compound, space group, functional, remark, result
LiOH(001) [P4/nmm]/Al2O3(01-12) [R-3c] stack, -, r2SCAN+rVV10 with HSE06 band edges, -, VBO (LiOH relative to Al2O3) -1.15 eV; CBO (LiOH relative to Al2O3) -3.16 eV
BiCuRuO5, C2/c, DFT-r2SCAN, -, V/N 13 Å3/atom
β-ZrNI, -, r2SCAN+SOC, "The undoped crystal's own electrons and holes change the coefficient by 10 μV/K or more up to 10¹⁸ per cm³ at 600 K and up to 10¹⁹ at 900 K, and the second set's often at heavier doping and lower temperature too. Those values hang on the gap, and on giving electrons and holes the same relaxation time. r2SCAN usually makes a gap too narrow. HSE06 gives these bands a gap of 1.07 eV", thermoelectric power of the undoped crystal at room temperature 191 μV/K; thermoelectric power of the undoped crystal at 600 K 56 μV/K; thermoelectric power of the undoped crystal at 900 K 17 μV/K
Hf2Zr3Ga3, #193, DFT-r2SCAN, -, zz component of the Hf electric-field-gradient tensor in its principal axis system -1.95 ×10²¹ V/m²; Hf-site field-gradient asymmetry parameter 0.00; size of the Hf NMR quadrupolar coupling C_Q 159 MHz; highest ν_NQR(Hf) 34.1 MHz; zz component of the Zr electric-field-gradient tensor in its principal axis system -6.95 ×10²¹ V/m²; Zr-site field-gradient asymmetry parameter 0.08
Ag2SnTe2Se, #36, r2SCAN+rVV10, -, energy separation ΔE to the next valence band 0.05 eV
Hf(SO4)2, Pnma, DFT-r2SCAN, -, shortest S–O bond length 1.43 Å; shortest Hf–O bond length 2.05 Å
ordered Zr1.5Ti0.5CSe, #156, DFT-r2SCAN, -, zz component of the Ti electric-field-gradient tensor in its principal axis system 0.72 ×10²¹ V/m²; Ti-site field-gradient asymmetry parameter 0.00; size of the Ti NMR quadrupolar coupling C_Q 4.33 MHz; highest ν_NQR(Ti) 0.927 MHz
PrNbO4(22-1) [C2/c] covered by Ge(111) [Fd-3m], -, r2SCAN+rVV10, -, work of separation 1.16 J/m2; shortest film–substrate distance 1.83 Å; interface dipole potential step ΔV 0.762 eV
SrMn(CO3)2, #167, r2SCAN+U, -, V/N 12 Å3/atom
LaSb3O9, #63, DFT-r2SCAN, -, first-order pressure coefficient of the electronic gap 59.9 meV/GPa; calculated dE_g/d ln V -8.99 eV; calculated direct-gap volume deformation potential a_V -8.99 eV; bulk modulus (K) 150 GPa
SrMg2PAs, #156, DFT-HSE06, -, effective mass of electrons 0.37 m0
FrIn3Cl8, #164, r2SCAN+rVV10, -, energy separation ΔE to the next valence band 1.14 eV
CeCrBO5, #15, r2SCAN+U, -, μ_0M 0.42 T
Fe2IrGa, #123, DFT-r2SCAN, -, net spin moment 1.5 Bohr magnetons per atom
RbKCuCl4, #11, r2SCAN+rVV10, -, shortest Cu–Cl bond length 2.20 Å; shortest K–Cl bond length 3.08 Å; shortest Rb–Cl bond length 3.27 Å
MnF4, #14, r2SCAN+U+rVV10, -, m_e* along b 22 m0; effective electron mass along c* 24 m0